Calculated properties

Sn<sub>2</sub>Nb<sub>3</sub>Hf<sub>3</sub> [R32]; r2SCAN; plasma frequency: 3.39 eV; rms Fermi velocity: 2.67 ×10⁵ m/s; resistivity times mean free path: 12.6 ×10⁻¹⁶ Ω m²; lowest plasma frequency: 3.28 eV; highest plasma frequency: 3.45 eV; resistivity times mean free path along best axis: 12.2 ×10⁻¹⁶ Ω m²